With PBE+U, we obtain for GdRu2Fe2Ge2 (Pnnm) (remark: another spin order may be lower) a magnetic moment per formula unit of 3.74 μB.
With rev-vdW-DF2, we obtain for HfTiBr6 (P-31m) (remark: doubtful: the k-mesh, or the interpolation on it, may be too coarse; another spin order may be lower) a total spin moment of 0.57 μB/formula unit.
With r2SCAN+rVV10, we obtain for Li2Mg5Ti3O5N3F2 (P4/mmm) a magnetic moment of 0.00 μB/formula unit.
Calculations on BiMn2O6 (P-31m) with r²SCAN yield a magnetic moment per formula unit of 0.00 μB.
With r²SCAN, we obtain for GdCe2As2 (R-3m) a magnetic moment of 11.44 μB/formula unit.
Calculations on CsAgO2 (Cmcm) with PBEsol yield a total magnetic moment of 0.00 μB per formula unit.
Calculations on perovskite FeYO3 with LAK (remark: in its own antiferromagnetic order) yield a magnetic moment of 0.00 μB per formula unit.
Calculations on melilite-type Be2LiNa2F7 with r²SCAN yield a net magnetic moment of 0.00 μB per formula unit.
With r²SCAN, we obtain for Sc2CdO4 (Pnma) a magnetic moment of 0.00 μB/formula unit.
With HSE06, we obtain for Cd4ZnO5 (Cmc21) a total spin moment of 0.00 μB per formula unit.
With r²SCAN, we obtain for AlSrB4 (P6/mmm) a net magnetic moment per f.u. of 0.00 Bohr magnetons.
With r²SCAN, we obtain for chalcopyrite TlCuS2 (I-42d) a magnetic moment per formula unit of 0.00 μB.
Calculations on Co2Pt7 (Fmmm) with LDA yield a net magnetic moment of 5.76 μB/formula unit.
Calculations on Ga4Ac (I4/mmm) with r²SCAN yield a magnetic moment of 0.00 μB/formula unit.
Calculations on Cu2YLiP2 (P-3m1) with r²SCAN yield a net magnetic moment of 0.00 μB per formula unit.
Calculations on Zn2SnSe4 (I-42m) with HSE06 yield a total magnetic moment per formula unit of 0.00 μB.
With r²SCAN, we obtain for Ce2LaLi3S6 (C2/m) a total magnetic moment of 2.00 μB per formula unit.
Calculations on FeTe (Fm-3m) with PBEsol (remark: not the ground state) yield a total spin moment of 2.54 μB/formula unit.
With r²SCAN, we obtain for Ni12LiO13 (R-3) a total magnetic moment of 0.00 μB per formula unit.
Calculations on BeNH (P-3m1) with r2SCAN+rVV10 yield a magnetic moment of 0.00 μB per formula unit.
With optB88-vdW, we obtain for C15 TaCo2 (Fd-3m) a magnetic moment of 0.58 μB/formula unit.
Calculations on Mg5Na4Se5Cl4 (I4/mmm) with r²SCAN yield a magnetic moment per formula unit of 0.00 μB.
With r2SCAN+U, we obtain for Mn2AsPO7 (Cm) a net moment of 0.00 μB/formula unit.
Calculations on Fe2Ho2Si2C (C2/m) with r²SCAN (remark: 4f moments left out) yield a total magnetic moment of 0.00 μB/formula unit.
Calculations on SrPdS2 (I41/amd) with r²SCAN yield a net magnetic moment per f.u. of 0.00 Bohr magnetons.
Calculations on TbSF (P4/nmm) with PBE (remark: 4f moments left out) yield a magnetic moment per formula unit of 0.00 μB.
With r2SCAN+rVV10, we obtain for CuGdCaTe3 (Cmcm) a magnetic moment of 0.00 μB/formula unit.
With r²SCAN, we obtain for La3Ni3Al (Cmcm) a magnetic moment of 0.00 μB per formula unit.
With PBE, we obtain for Sn2CaF6 (P-1) a total magnetic moment of 0.00 μB per formula unit.
Calculations on Ni8CoPt3 (Pmmm) with r²SCAN (remark: another spin order may be lower) yield a total magnetic moment of 9.36 μB per formula unit.
Calculations on WVNa5S8 (P-4) with r²SCAN yield a total magnetic moment of 0.00 μB/formula unit.
Calculations on W2TiC3 (R-3m) with r²SCAN yield a magnetic moment of 0.00 μB per formula unit.